With r2SCAN meta-GGA, we obtain for tetragonal Mn₂Ir₅ZnB₂ (P4/mbm, #127) a net magnetic moment of 0.00 μB/formula unit.

With r2SCAN meta-GGA, we obtain for Zr<sub>25</sub>Pd<sub>3</sub>Ge<sub>12</sub> (Ama2) a magnetic moment per formula unit of 0.00 μB.

Calculations on ReMnGe2 (P21) with r2SCAN meta-GGA yield a magnetic moment of 0.00 μB/formula unit.

With r2SCAN meta-GGA, we obtain for Y<sub>2</sub>RuO<sub>6</sub> (P2<sub>1</sub>/c) a total magnetic moment of 0.00 μB per formula unit.

Calculations on Ga(NH<sub>2</sub>)F<sub>2</sub> (Cc) with vdW-DF3-opt2 yield a magnetic moment of 0.00 μB per formula unit.

With r2SCAN meta-GGA, we obtain for BaY<sub>2</sub>O<sub>4</sub> (barium yttrium oxide) (Pnma) a net magnetic moment of 0.00 μB per formula unit.

With r²SCAN+rVV10, we obtain for Cu<sub>2</sub>BeSiTe<sub>4</sub> (I-42m) a magnetic moment of 0.00 μB/formula unit.

With HSE06 hybrid DFT, we obtain for Ca<sub>26</sub>ThC<sub>27</sub>Se<sub>9</sub> (P3m1) a magnetic moment of 0.00 μB/formula unit.

With vdW-DF3-opt2, we obtain for RbAgAu (P4/nmm) a net moment per formula unit of 0.00 μB.

Calculations on LiBeSb (P6<sub>3</sub>mc) with r2SCAN meta-GGA yield a total magnetic moment of 0.00 μB per formula unit.

With r2SCAN meta-GGA, we obtain for GaCr<sub>3</sub>S<sub>6</sub> (Imm2) a total magnetic moment of 0.00 μB per formula unit.

Calculations on Cs<sub>4</sub>KVWO<sub>4</sub>F<sub>8</sub> (Pmm2) with r2SCAN meta-GGA yield a net moment per formula unit of 0.00 μB.

Calculations on ZrMnPt2 (I4/mmm) with r2SCAN meta-GGA (remark: other calculations of this phase find no net moment) yield a net magnetic moment of 4.16 μB per formula unit.

With DFT (PBEsol), we obtain for Ni3Cu (Imm2) a total spin moment of 1.45 μB per formula unit.

With DFT (PBEsol), we obtain for Fe7Co5PtNi (P4mm) (remark: another spin order may be lower) a magnetic moment of 28.51 μB/formula unit.

Calculations on Cu2CoSbO5 (Cm) with r²SCAN+U+rVV10 yield a magnetic moment of 0.23 μB per formula unit.